DFT results

Pt2SeS (space group P-4m2) / HSE06 / unit cell volume 80.28 Å³ / number of formula units Z 1
orthorhombic CeCo2Al6 intermetallic (space group Pmma) / r2SCAN / cell volume V (18 atoms) 295.2 Å³
cubic calcium aluminum oxide (Ca3AlO) (space group Pm-3m) / PBEsol / conventional cell volume 109.4 Å³ / number of formula units Z 1
orthorhombic GaIn3P2Sb2 (space group Amm2) / PBEsol / unit cell volume 453.6 Å³ / number of atoms in the cell 16
monoclinic GaSe (gallium selenide) (space group C2/m) / r2SCAN+rVV10 / unit cell volume 592.1 Å³ / number of atoms in the cell 24 / volume per atom 24.67 Å³
tetragonal WSeO6 (space group P4mm) / LDA / unit cell volume (Z = 1) 99.84 Å³
trigonal copper hafnium phosphide (Cu2HfP2) (space group P-3m1) / TM / unit cell volume 73.99 Å³ / number of atoms in the cell 5
monoclinic hafnium titanium selenide (HfTiSe4) (space group C2/c) / r2SCAN+D3(BJ) / unit cell volume 1130 Å³ / number of atoms in the cell 48 / volume per atom 23.54 Å³
tetragonal MnOsAl intermetallic (space group P4/nmm) / MACE-MPA-0 (machine-learned potential) / conventional cell volume (Z = 2) 77.32 Å³
orthorhombic Y2Cu5Bi intermetallic (space group Imm2) / r2SCAN / unit-cell volume (16 atoms) 300.6 Å³
tetragonal Ge2Si (space group P42/ncm) / r2SCANh / conventional cell volume 268.8 Å³ / number of atoms in the cell 12 / volume per atom 22.40 Å³
trigonal Ge2Bi2Se5 (space group P-3m1) / r2SCAN+rVV10 / unit cell volume (Z = 1) 233.3 Å³ / volume per atom 25.92 Å³
As3Sb (space group Pm) / PET-OMAD-S+D3(BJ) (machine-learned potential) / unit cell volume (Z = 1) 87.63 Å³ / volume per atom 21.91 Å³
hexagonal tantalum tungsten telluride (TaW3Te8) (space group P-6m2) / r2SCAN+rVV10 / volume of the conventional unit cell (12 atoms) 314.9 Å³
orthorhombic aluminum gallium arsenide (Al2GaAs3) (space group Cmc21) / PET-OMAD-S (machine-learned potential) / unit-cell volume (24 atoms) 548.6 Å³
monoclinic Ir2Ag5 intermetallic (space group C2/m) / HSEsol+SOC / volume of the unit cell (Z = 2) 224.5 Å³
hexagonal titanium zinc nitride (Ti3ZnN) (space group P63/mmc) / LDA / conventional cell volume 129.7 Å³ / number of atoms in the cell 10
Cu6GaAl (space group Pmm2) / r2SCAN / unit cell volume 96.72 Å³ / number of atoms in the cell 8
monoclinic Sc3Cs2O2N2 (space group P21/m) / r2SCAN / conventional cell volume 1123 Å³ / number of formula units Z 4 / volume per atom 31.20 Å³
tetragonal NbCo2Ni intermetallic (space group P4/mmm) / PBEsol / unit cell volume (4 atoms) 46.70 Å³
MoGa (space group Pm-3m) / r2SCAN-L / unit-cell volume 30.01 Å³ / number of atoms in the cell 2
NaMn3O6 (space group Cmcm) / r2SCAN+U+rVV10 / unit cell volume 487.6 Å³ / number of formula units Z 4
orthorhombic lithium manganese chloride (Li2MnCl4) (space group Imma) / r2SCAN / unit cell volume 573.2 Å³ / number of formula units Z 4
cubic barium zirconium niobium oxide (Ba2ZrNbO6) (space group Fm-3m) / PBEsol / unit cell volume (Z = 4) 563.9 Å³
orthorhombic platinum palladium chloride (PtPdCl8) (space group Imm2) / PET-MAD-S 1.6 (machine-learned potential) / unit-cell volume (Z = 2) 454.6 Å³
orthorhombic HfLaNO2 (space group Pmma) / SevenNet-0 (machine-learned potential) / unit cell volume 142.3 Å³ / number of atoms in the cell 10
cubic indium silicide (In2Si) (space group Fm-3m) / WC / volume of the unit cell (Z = 4) 293.7 Å³ / volume per atom 24.48 Å³
Zn3BN3 (space group R3m) / r2SCAN / unit cell volume (hexagonal axes) 216.1 Å³ / number of formula units Z 3
tetragonal Sn3GeO8 (space group I-42m) / MACE-MPA-0 (machine-learned potential) / unit cell volume (24 atoms) 269.1 Å³ / volume per atom 11.21 Å³
monoclinic Ga2Cs2As2O (space group C2/m) / r2SCAN+rVV10 / unit cell volume 363.6 Å³ / number of atoms in the cell 14 / volume per atom 25.97 Å³
rhombohedral barium niobium fluoride (BaNbF6) (space group R-3m) / r2SCAN / volume of the unit cell (hexagonal axes) 364.6 Å³ / number of atoms in the cell 24
rhombohedral Pt4GeAs7 (space group R3) / r2SCAN / cell volume V (hexagonal axes) 654.1 Å³ / number of formula units Z 3